Computed values

At the Slack's formula on r2SCAN's elastic constants level, BaPbSn (P3m1) shows a phonon thermal conductivity at T = 300 K (Slack model) of 4.1 W/(m K).